{"compound": "MnPt4", "space_group": "C2/m", "method": "DFT-r2SCAN", "magnetic moment per formula unit [μB]": 2.47}
{"compound": "Yb2Ni21B6", "space_group": "Fm-3m", "method": "DFT-r2SCAN", "magnetic moment per formula unit [μB]": 2.60}
{"compound": "Br2 Si1", "space_group": "Pnma, orthorhombic", "method": "r2SCAN+D4", "magnetic moment per formula unit [μB]": 0.00}
{"compound": "CaGa2O4 (calcium gallium oxide)", "space_group": "P2_1/m, monoclinic", "method": "DFT-r2SCAN", "magnetic moment per formula unit [μB]": 0.00}
{"compound": "Hf3Nb2AlSn3", "space_group": "P63/mcm", "method": "DFT-r2SCAN", "magnetic moment per formula unit [μB]": 0.00}
{"compound": "Cu3CrSe4 (copper chromium selenide)", "space_group": "P-43m, cubic", "method": "DFT-r2SCAN", "magnetic moment per formula unit [μB]": 1.00}
{"compound": "Os2Be17 intermetallic", "space_group": "R-3m, rhombohedral", "method": "DFT-r2SCAN", "magnetic moment per formula unit [μB]": 0.00}
{"compound": "MnIrCoGe (manganese iridium cobalt germanide)", "space_group": "F-43m, cubic", "method": "MS0", "magnetic moment per formula unit [μB]": 5.0}
{"compound": "As2 S3", "space_group": "Pnma, orthorhombic", "method": "r2SCAN+rVV10", "magnetic moment per formula unit [μB]": 0.00}
{"compound": "Ti2MoCr", "space_group": "F-43m", "method": "DFT-r2SCAN", "magnetic moment per formula unit [μB]": 0.00}
{"compound": "BaSr6Ir intermetallic", "space_group": "C2/c, monoclinic", "method": "DFT-r2SCAN", "magnetic moment per formula unit [μB]": 0.58}
{"compound": "I1 O4 Y1", "space_group": "P2/c, monoclinic", "method": "DFT-HSE06", "magnetic moment per formula unit [μB]": 0.00}
{"compound": "BiY2FeO6 (bismuth yttrium iron oxide)", "space_group": "R3, rhombohedral", "method": "DFT-r2SCAN", "remark": "not the ground state", "magnetic moment per formula unit [μB]": 5.0}
{"compound": "Sr2ScReO6", "space_group": "Fm-3m", "method": "DFT-r2SCAN", "remark": "doubtful; another spin order may be lower", "magnetic moment per formula unit [μB]": 2.00}
{"compound": "TaFeRuAl intermetallic", "space_group": "F-43m, cubic", "method": "r2SCAN+rVV10", "magnetic moment per formula unit [μB]": 0.00}
{"compound": "NaLiHgGe (sodium lithium mercury germanide)", "space_group": "Pnma, orthorhombic", "method": "DFT-r2SCAN", "magnetic moment per formula unit [μB]": 0.00}
{"compound": "Ac2Pt2In intermetallic", "space_group": "P4/mbm, tetragonal", "method": "DFT-r2SCAN", "magnetic moment per formula unit [μB]": 0.00}
{"compound": "S2 Sb1 Tl1", "space_group": "C2/c, monoclinic", "method": "optB86b-vdW", "magnetic moment per formula unit [μB]": 0.00}
{"compound": "SrCo2NbN3 (strontium cobalt niobium nitride)", "space_group": "Cmcm, orthorhombic", "method": "DFT-r2SCAN", "remark": "the magnetic order is undecided", "magnetic moment per formula unit [μB]": 3.77}
{"compound": "SrNi3Cu2Si3 (strontium nickel copper silicide)", "space_group": "Cmcm, orthorhombic", "method": "DFT-r2SCAN", "magnetic moment per formula unit [μB]": 0.00}
{"compound": "In2 P1 S1", "space_group": "Amm2, orthorhombic", "method": "DFT-r2SCAN", "magnetic moment per formula unit [μB]": 0.00}
{"compound": "Hf2PbS (hafnium lead sulfide)", "space_group": "P-6m2, hexagonal", "method": "DFT-r2SCAN", "magnetic moment per formula unit [μB]": 0.00}
{"compound": "GSO (Gd2SiO5)", "method": "r2SCAN+rVV10", "remark": "the magnetic order is undecided", "magnetic moment per formula unit [μB]": 0.00}
{"compound": "Li2MgZrF8", "space_group": "I-4", "method": "DFT (LDA)", "magnetic moment per formula unit [μB]": 0.00}
{"compound": "Mg2 Mo2 O12 Pb1 Sr3", "space_group": "P4_2/n, tetragonal", "method": "DFT-PBEsol", "magnetic moment per formula unit [μB]": 0.00}
{"compound": "MoNi7 intermetallic", "space_group": "Fm-3m, cubic", "method": "DFT-PBEsol", "remark": "doubtful", "magnetic moment per formula unit [μB]": 1.3}
{"compound": "Mn3Fe3SbP2", "space_group": "P-6", "method": "DFT-r2SCAN", "remark": "another spin order may be lower", "magnetic moment per formula unit [μB]": 13.72}
{"compound": "V2Se3 (vanadium selenide)", "space_group": "R-3, rhombohedral", "method": "MS-PBEl", "remark": "another spin order may be lower", "magnetic moment per formula unit [μB]": 3.82}
{"compound": "Zr2Hf2CoIrSi4", "space_group": "C222", "method": "DFT-r2SCAN", "remark": "another spin order may be lower", "magnetic moment per formula unit [μB]": 1.74}
{"compound": "PrYO2", "space_group": "R-3m", "method": "TM", "remark": "another spin order may be lower", "magnetic moment per formula unit [μB]": 2.06}
{"compound": "Co2HfGe (cobalt hafnium germanide)", "space_group": "Cmcm, orthorhombic", "method": "DFT-r2SCAN", "magnetic moment per formula unit [μB]": 0.00}
{"compound": "α-GdC2", "method": "vdW-DF-cx", "remark": "in its own antiferromagnetic order", "magnetic moment per formula unit [μB]": 0.00}